Computed values

## TiOCl (space group Pmmn)
r2SCAN, from the optical spectrum results
plasma energy of the free electrons: 3.18 eV

## IrMg₂BaH₈ (space group Pmmm, no. 47), wavelength: 633, thickness: 10
r2SCAN, from the optical spectrum results
plasma energy of the free electrons: 3.29 eV

## InAuMgLi (space group F4̄3m, no. 216)
r2SCAN, from the optical spectrum results
plasma energy of the free electrons: 7.23 eV

## GaNiBaNa (space group Cmcm, no. 63), wavelength: 633, thickness: 10
PBEsol, from the optical spectrum results
plasma energy of the free electrons: 2.75 eV

## Ag₂Ca₂I (space group R3̄m, no. 166)
r2SCAN+rVV10, from the optical spectrum results
plasma energy of the free electrons: 3.61 eV

## Bi₄Zn₃Ba₂ (space group P4mm, no. 99)
r2SCAN+rVV10, from the optical spectrum results
plasma energy of the free electrons: 4.63 eV

## In₇Nb₂C (space group R3̄m, no. 166), wavelength: 1240, thickness: 10
r2SCAN, from the optical spectrum results
plasma energy of the free electrons: 5.24 eV

## MgLi₂Sb (space group Fm3̄m, no. 225)
r2SCAN, from the optical spectrum results
plasma energy of the free electrons: 6.01 eV

## Nb₃RhSe₆ (space group P6₃22, no. 182)
r2SCAN, from the optical spectrum results
plasma energy of the free electrons: 1.36 eV

## Pt5Ga3 (space group Cmmm)
r2SCAN, from the optical spectrum results
plasma energy of the free electrons: 4.86 eV

## Ni₂Hf₃Sc (space group Fmm2, no. 42)
r2SCAN, from the optical spectrum results
plasma energy of the free electrons: 3.12 eV

## ZrRuP (zirconium ruthenium phosphide) (space group Pnma, no. 62)
r2SCAN, from the optical spectrum results
plasma energy of the free electrons: 2.93 eV

## SnPtNb (space group F4̄3m, no. 216)
r2SCAN, from the optical spectrum results
plasma energy of the free electrons: 2.45 eV

## BaN₂ (barium pernitride) (space group P3₁21, no. 152), wavelength: 633, thickness: 10
r2SCAN, from the optical spectrum results
plasma energy of the free electrons: 3.87 eV

## InPdSb (space group I4/mmm, no. 139)
r2SCAN, from the optical spectrum results
plasma energy of the free electrons: 5.72 eV

## Pt₂Y (space group Fd3̄m, no. 227)
r2SCAN, from the optical spectrum results
plasma energy of the free electrons: 3.73 eV